DFT results

Crystal; Symmetry; Method; Result
Be2S3TeZn2; Cm; DFT (r2SCAN); "cell volume 301.1 Å³; number of formula units Z 2"
Ni2B (dinickel boride); Pnma; r²SCAN+rVV10; cell volume (12 atoms) 103.2 Å³
HfPtSi; F-43m; DFT (r2SCAN); cell volume (Z = 4) 222.8 Å³
AgCu5Zn4; P4/mmm; DFT (PBEsol); "cell volume 126.5 Å³; number of formula units Z 1"
CaGeSr; Pnma; DFT (PBE); "cell volume 372.2 Å³; number of formula units Z 4; volume per atom 31.02 Å³"
spinel magnesium orthogermanate; -; hybrid DFT (HSE06); cell volume (56 atoms) 561.1 Å³
Ga2O6Sr3; I4/mmm; DFT (r2SCAN); "cell volume 299.1 Å³; number of atoms in the cell 22; volume per atom 13.59 Å³"
AlGa3Zr3; C2/m; r²SCAN+rVV10; "cell volume 515.8 Å³; number of formula units Z 4"
Ca7O32PdSr24; R3m; PBE0; "cell volume (hexagonal axes, Z = 3) 3135 Å³; volume per atom 16.33 Å³"
ReTcZr; R3m; DFT (r2SCAN); "cell volume (hexagonal axes) 618.5 Å³; number of formula units Z 12"
As4Ga2In4NP; C222; SevenNet-0 (machine-learned potential); "cell volume 592.2 Å³; number of atoms in the cell 24"
Al2CaSi2; P-3m1; DFT (PBEsol); "cell volume 103.0 Å³; number of formula units Z 1"
HfO8Zr3; P-4m2; MACE-MPA-0 (machine-learned potential); "cell volume 139.8 Å³; number of formula units Z 1"
InScSe3; Cmc21; r²SCAN+rVV10; cell volume (Z = 4) 510.8 Å³
Ca2SiSnTe6; Pnma; DFT (r2SCAN); "cell volume 1465 Å³; number of formula units Z 4"
CaCrO4 (calcium chromate); I41/amd; PET-OMat-S (machine-learned potential); cell volume (Z = 4) 340.2 Å³
GeSiTa2; Pmmm; DFT (r2SCAN); "cell volume 64.68 Å³; number of formula units Z 1; volume per atom 16.17 Å³"
Br6Cs2KMo; Fm-3m; r²SCAN+rVV10; "cell volume (40 atoms) 1439 Å³; volume per atom 35.99 Å³"
B8CdHg3O24Sn4; R-3; r²SCAN+rVV10; cell volume (hexagonal axes, 120 atoms) 1301 Å³
Ca2N2Ru; I4/mmm; DFT (r2SCAN); "cell volume 159.5 Å³; number of atoms in the cell 10; volume per atom 15.95 Å³"
Li3NiCu5Ge3; P-6m2; DFT (r2SCAN); cell volume (Z = 2) 310.6 Å³
ClCuH3O3Zn; P21/m; r²SCAN+U+rVV10; "cell volume 195.3 Å³; number of atoms in the cell 18"
LaNbO6Sn2; R-3; DFT (PBEsol); "cell volume (hexagonal axes) 447.5 Å³; number of atoms in the cell 30"
Cd16Ge15N32Ru; P1; r²SCANh; "cell volume 837.1 Å³; number of atoms in the cell 64"
Zr4C3H2; R-3m; DFT (r2SCAN); cell volume (hexagonal axes, 27 atoms) 317.5 Å³
LiMo3Se3; P63/m; DFT (r2SCAN); cell volume (14 atoms) 284.6 Å³
YVO4; I41/amd; MS1; cell volume (24 atoms) 324.7 Å³
Ba2ZrPbO6; Fm-3m; MACE-MPA-0+D3(BJ) (machine-learned potential); "cell volume 625.1 Å³; number of formula units Z 4"
MgHgO2; R-3m; PET-OMAD-S (machine-learned potential); cell volume (hexagonal axes, 12 atoms) 159.2 Å³
AlAsGe2Si2; Pmn21; r²SCAN+rVV10; cell volume (Z = 6) 780.8 Å³
CuGeLaY; Amm2; DFT (PBEsol); "cell volume (Z = 2) 188.2 Å³; volume per atom 23.52 Å³"
Al2GeNi9; P4/mmm; SevenNet-l3i5 (machine-learned potential); "cell volume 135.4 Å³; number of atoms in the cell 12"